DFT results

Crystal & Functional & Remark & Result \\
\hline
Zr$_3$Te(110) on top of AlAs(110) & r²SCAN+rVV10 with HSE06 band edges & this method failed a lab check: a barrier's change between two metals on one substrate & barrier height Φ$_{Bn}$ 0.413 eV; barrier height Φ$_{Bp}$ 1.57 eV \\
TiH$_2$–Ge(001) interface & r²SCAN with HSE06 band edges & this method failed its lab check & barrier height Φ$_{Bn}$ 0.56 eV; barrier height Φ$_{Bp}$ 0.09 eV \\
Cu(110) on top of V$_2$O$_5$(001) & r²SCAN+rVV10 with HSE06 band edges & this method failed a lab check: a barrier's change between two metals on one substrate & barrier height Φ$_{Bn}$ 0.323 eV; barrier height Φ$_{Bp}$ 2.51 eV \\
YCu$_2$–CdS(000$\bar{1}$) interface & r²SCAN with HSE06 band edges & this method failed its lab check & barrier height Φ$_{Bn}$ 0.33 eV; barrier height Φ$_{Bp}$ 1.83 eV \\
NbS–ZnO(000$\bar{1}$) interface & r²SCAN with HSE06 band edges & this method failed its lab check & barrier height Φ$_{Bn}$ 0.47 eV; barrier height Φ$_{Bp}$ 2.03 eV \\
LaRu$_2$–AlP(110) interface & r²SCAN with HSE06 band edges & this method failed its lab check & barrier height Φ$_{Bn}$ 0.39 eV; barrier height Φ$_{Bp}$ 1.87 eV \\
Hf(0001) on top of Mg$_2$V$_2$O$_7$(001) & r²SCAN+rVV10 with HSE06 band edges & this method failed a lab check: a barrier's change between two metals on one substrate & barrier height Φ$_{Bn}$ 0.34 eV; barrier height Φ$_{Bp}$ 3.88 eV \\
Mo$_2$S$_3$–In$_2$AsP(001) interface & r²SCAN with HSE06 band edges & this method failed its lab check & barrier height Φ$_{Bn}$ 0.25 eV; barrier height Φ$_{Bp}$ 0.50 eV \\
VP–AlN(0001) interface & r²SCAN with HSE06 band edges & this method failed its lab check & barrier height Φ$_{Bn}$ 2.72 eV; barrier height Φ$_{Bp}$ 2.89 eV \\
C$_{49}$-TiSi$_2$–Si(110) interface, with interfacial Te & r²SCAN with HSE06 band edges & this method failed its lab check & barrier height Φ$_{Bn}$ 0.21 eV; barrier height Φ$_{Bp}$ 0.91 eV \\
RhTe(10$\bar{1}$1) on top of triclinic HfZrO$_4$(001) [baddeleyite (001)] & r²SCAN+rVV10 with HSE06 band edges & this method failed a lab check: a barrier's change between two metals on one substrate & barrier height Φ$_{Bn}$ 1.66 eV; barrier height Φ$_{Bp}$ 3.70 eV \\
Pd$_7$Se$_4$(100) on top of triclinic HfZrO$_4$(001) [baddeleyite (001)] & r²SCAN+rVV10 with HSE06 band edges & this method failed a lab check: a barrier's change between two metals on one substrate & barrier height Φ$_{Bn}$ 1.99 eV; barrier height Φ$_{Bp}$ 3.38 eV \\
Rh(110) on top of BiAlO$_3$(11$\bar{2}$0) & r²SCAN+rVV10 with HSE06 band edges & this method failed a lab check: a barrier's change between two metals on one substrate & barrier height Φ$_{Bn}$ 1.86 eV; barrier height Φ$_{Bp}$ 1.82 eV \\
Ag(100) on top of ScN(100) & r²SCAN+rVV10 with HSE06 band edges & this method failed a lab check: a barrier's change between two metals on one substrate & barrier height Φ$_{Bn}$ -0.03 eV; barrier height Φ$_{Bp}$ 0.95 eV \\
Mg5Ga2 on Ge(110) & r²SCAN with HSE06 band edges & this method failed its lab check & barrier height Φ$_{Bn}$ 0.63 eV \\
Im-3m Ta(100) on Fm-3m NaI(100) & r²SCAN+rVV10 with HSE06 band edges & this method failed a lab check: a barrier's change between two metals on one substrate & barrier height Φ$_{Bn}$ 0.78 eV; barrier height Φ$_{Bp}$ 3.69 eV \\